First-principles data

Q: What does DFT (LDA) give for intermetallic Ti3RuOs2 (space group P-3m1)?
A: The bulk elastic modulus is 271 GPa.

Task: estimate the DFT-PBEsol result for ScAlN2 (space group R-3m) (+2.25% shear strain between [0001] and [11-20]).
Answer: bulk elastic modulus 232 GPa

Q: What does DFT-r2SCAN give for monoclinic LaTaO4 (space group P21/c)?
A: The bulk elastic modulus is 140 GPa.

Q: What does r2SCAN+rVV10 give for DyB2O4Cl (space group P-1)?
A: The bulk elastic modulus is 79 GPa.